DFT results

C15H26O3S in P1, No. 1 / r2SCAN+rVV10 / effective electron mass along a direction 5° from [010]: 1.4 m₀ / mn* at 6° to the bc-plane normal: 21 m₀
CsGaCl4 (cesium tetrachlorogallate) in Pnma, No. 62 / r2SCAN+rVV10 / me*[010]: 0.48 m₀ / me*[001]: 0.68 m₀ / electron effective mass along [100]: 0.90 m₀
VCoAsO6 in P-31c, No. 163 / r2SCAN+U / conduction-band effective mass parallel to the ab plane: 0.84 m₀ / me*[001]: 22 m₀
NpGaYO6 in P-31c, No. 163 / DFT-r2SCAN / conduction-band effective mass parallel to the ab plane: 9.7 m₀ / me*[001]: 42 m₀